When La₅Bi₃ (P6₃/mcm, #193) is calculated with r2SCAN+rVV10, the d ln μ/d ln V of the magnetic moment μ is 2.06 and the incompressibility K is 54.2 GPa. When FeAu₂ (I4/mmm, #139) is calculated with r2SCAN meta-GGA, the d ln μ/d ln V of the magnetic moment μ is 0.30 and the incompressibility K is 148 GPa. When Fe₄Ni₃ (P6/mmm, #191) is calculated with r2SCAN meta-GGA, the d ln μ/d ln V of the magnetic moment μ is 0.40. We ran r2SCAN meta-GGA on Fe₂P₃Se (Pm, #6) and found that its d ln μ/d ln V of the magnetic moment μ is 2.83 and its incompressibility K is 143 GPa. We ran r2SCAN meta-GGA on V₅NiPt₄ (P4/mmm, #123) and found that its d ln μ/d ln V of the magnetic moment μ is 4.85 and its incompressibility K is 211 GPa. We ran r2SCAN meta-GGA on Ni3Cu4Zn (C2/m) and found that its d ln μ/d ln V of the magnetic moment μ is 7.62 and its incompressibility K is 178 GPa. When CrAu₄Zn₃ (R-3m, #166) is calculated with r2SCAN meta-GGA, the d ln μ/d ln V of the magnetic moment μ is 0.36 and the incompressibility K is 128 GPa. We ran r2SCAN meta-GGA on CaNiIr (Imma) and found that its d ln μ/d ln V of the magnetic moment μ is 8.77 and its incompressibility K is 137 GPa. We ran r2SCAN meta-GGA on ThFe₂SiC (Cmcm, #63) and found that its d ln μ/d ln V of the magnetic moment μ is 1.21 and its incompressibility K is 144 GPa. We ran r2SCAN+rVV10 on Ba4S3 (R-3m) and found that its d ln μ/d ln V of the magnetic moment μ is -0.01 and its incompressibility K is 30.4 GPa. When Zr₁₀CrSb₄As (I422, #97) is calculated with r2SCAN meta-GGA, the d ln μ/d ln V of the magnetic moment μ is 1.70 and the incompressibility K is 116 GPa. When Cu₂MgO₄ (R3m, #160) is calculated with r2SCAN meta-GGA, the d ln μ/d ln V of the magnetic moment μ is 0.31 and the incompressibility K is 170 GPa.